Simulation summary

1. Sr5CaSe6 (strontium calcium selenide) (space group No. 12): r2SCAN+rVV10 rms displacement along one axis at 298 K (Sr) 0.096 Å, rms displacement along one axis at 298 K (Ca) 0.103 Å, rms displacement along one axis at 298 K (Se) 0.095 Å
2. Fe5B3 (iron boride) (space group No. 140): r2SCAN meta-GGA rms displacement along one axis at 298 K (Fe) 0.057 Å, rms displacement along one axis at 298 K (B) 0.068 Å